compound; symmetry; method; αR (VBM, HSE06) [eV Å]; overall uniaxial spin fraction at the conduction band minimum in HSE06 [%]; offset of the smallest direct gap above the band gap from the HSE06 hybrid functional with spin-orbit interaction [eV]; overall single-axis fraction of the VBM spin texture (HSE06) [%]; valley splitting at the valence band maximum (HSE06) [meV]
Cu1 I2 Po1 Sb1; P3m1, trigonal; HSE06 with spin-orbit coupling; 3.59; 50; 0.02; 50; 0.000